Simulation summary

Compound  Space group  Functional  Unit cell volume [Å³]  Number of formula units Z  Volume per atom [Å³]
tetragonal Cd2SeTe  P-4m2, No. 115  r2SCAN  127.8  1  31.95